| Compound | Space group | Theory | Remark | Result |
|---|---|---|---|---|
| PtAu2AgIn2 | R3m, rhombohedral | r2SCAN | - | cell volume V (hexagonal axes, Z = 3) 382.4 Å³ |
| B1 indium arsenide | - | PBEsol | - | volume of the conventional unit cell 180.6 Å³; number of atoms in the cell 8 |
| Cs2CrPS5 | P21/m, monoclinic | r2SCAN+rVV10 | - | cell volume V 536.9 Å³; number of atoms in the cell 18; volume per atom 29.83 Å³ |
| ZnC6 | P6/mmm, hexagonal | GFN1-xTB (tight binding) | - | cell volume V (Z = 1) 105.0 Å³; volume per atom 15.00 Å³ |
| IrCd7In16Ge8As32 | Fmm2 | r2SCAN+rVV10 | - | volume of the unit cell 6735 Å³; number of atoms in the cell 256 |
| Na2Mn2P3O9N | P213 | r2SCAN+rVV10 | - | volume of the conventional unit cell 828.9 Å³; number of atoms in the cell 68; volume per atom 12.19 Å³ |
| CdSnHg2S4 | Pmmm | PET-MAD-S 1.6 (machine-learned potential) | - | cell volume V (8 atoms) 172.9 Å³; volume per atom 21.61 Å³ |
| vanadium(III) bromide | C2/c, monoclinic | HSE06 | - | cell volume (16 atoms) 577.4 Å³ |
| Ag2HgGeTe3Se | Cm, monoclinic | r2SCAN+rVV10 | - | volume of the conventional unit cell 478.4 Å³; number of atoms in the cell 16 |
| CdZnPbO4 | Pmma, orthorhombic | r2SCAN | - | unit cell volume (Z = 2) 189.6 Å³ |
| La5Ru4As4O6 | I4/mmm | r2SCAN | - | conventional cell volume 693.5 Å³; number of formula units Z 2; volume per atom 18.25 Å³ |
| LaScZn4 | P6/mmm | r2SCAN+SOC | - | cell volume 120.9 Å³; number of atoms in the cell 6 |
| Ca4InAuN2 | Amm2, orthorhombic | WC | - | unit cell volume (Z = 2) 324.6 Å³ |
| VGa3 | Pm-3n, cubic | PBEsol | not the ground state; doubtful | unit-cell volume 125.4 Å³; number of atoms in the cell 8; volume per atom 15.67 Å³ |
| Ta5Mo4 | I4/mmm, tetragonal | PBEsol | - | cell volume (18 atoms) 296.7 Å³ |
| Ag2AuCu5 | Amm2, orthorhombic | r2SCAN+D3(BJ) | - | unit-cell volume (16 atoms) 216.9 Å³ |